crystal  symmetry  system  functional  remark  result
O$_{4}$TeZn  P2/c  -  PBEsol  doubtful  hole effective mass m$_{h}$* harmonically averaged over directions 1.676 m_0
Ge$_{3}$N$_{8}$Zr$_{3}$  C2  -  PBEsol  -  hole effective mass m$_{h}$* harmonically averaged over directions 0.927 m_0
AlBNP  P3m1  +1% [11$\bar{2}$0] uniaxial strain, lateral dimensions fixed  PBEsol  -  hole effective mass m$_{h}$* harmonically averaged over directions 0.392 m_0; strain energy per atom 1.268 meV atom⁻¹; uniaxial normal stress (compression negative) 3.583 GPa
zinc blende aluminum arsenide  -  -  PBE+D3  -  hole effective mass m$_{h}$* harmonically averaged over directions 0.234 m_0
Sc2GaN3  P-3m1  -  r²SCAN  -  hole effective mass m$_{h}$* harmonically averaged over directions 0.684 m_0
ordered Mg$_{0.5}$Zn$_{0.5}$Te  Cm  -  mBJ  -  hole effective mass m$_{h}$* harmonically averaged over directions 0.460 m_0
ordered In$_{0.5}$Al$_{0.5}$P  P$\bar{4}$m2  fixed GaAlP$_{2}$ cell  PBE  -  hole effective mass m$_{h}$* harmonically averaged over directions 0.290 m_0
BrPSn  P3m1  -  optB88-vdW  -  hole effective mass m$_{h}$* harmonically averaged over directions 0.506 m_0